Calculated properties

| crystal | symmetry | case | theory | remark | calculated E_gap [eV] | experiment |
|---|---|---|---|---|---|---|
| Mg6Ga10Al | P-31m | - | r2SCAN | - | 0.0 | - |
| Hf3ZrCN2 | I4mm | - | SG4 | - | 0.0 | - |
| Zr3SiO8 | I-42m | - | HSE06 | - | 5.7 | - |
| Pb₂MgSn₂Te₅ | #166 | - | r2SCAN | - | 0.5 | - |
| CaCuSb₂ | #129 | - | HSE06 | - | 0.0 | - |
| Hg₂Zn₄S₃Se₃ | #156 | -1% uniaxial strain parallel to [0001] | HSE06 | - | 1.5 | - |
| NbMnRu₂ | #123 | - | r2SCAN | - | 0.0 | - |
| YZrS | #129 | - | HSE06 | - | 0.0 | - |
| TiV₃Fe₄ | #123 | - | r2SCAN | - | 0.0 | - |
| Mg2SeTe | I-42d | -1.2% biaxial strain in the (001) plane | PBE0-1/3+SOC | - | 4.3 | - |
| ε-plutonium | - | - | OFR2 | not the ground state | 0.0 | band gap 0 eV (ε, bcc, metallic, no gap) |
| K₂SnO₂ | #19 | - | HSE06 | - | 3.2 | - |
| PdB2S4O16 | P-1 | - | HSE06 | - | 3.7 | - |
| Zn₂Ge₂AsP₃ | #5 | - | HSE06 | - | 1.8 | - |
| CaBi₂O₄ | #43 | - | HSE06 | - | 2.2 | - |
| HfZr₃Sn₂C₂ | #156 | - | r2SCAN | - | 0.0 | - |
| Ba2SrTi3O9 | P3m1 | - | DSH | - | 4.7 | - |
| NaAlSe₂ | #122 | - | HSE06 | - | 3.7 | - |
| SrAl₂Te₄ | #97 | with the lattice vectors of CaAl₂Te₄ | TPSS | - | 1.7 | - |
| Ra₄SrZr₅O₁₅ | #166 | - | HSE06 | - | 4.7 | - |
| Fr₂CaBr₂Cl₂ | #139 | - | HSE06 | - | 5.7 | - |
| NiPdF6 | R-3 | - | HSE06 | - | 3.4 | - |
| NaBa₂O₆Br | #225 | with the lattice vectors of NaBa₂O₆I | PBE0@PBE | - | 3.2 | - |
| SrMg₂Bi₂ | #164 | - | HSE06 | - | 1.1 | - |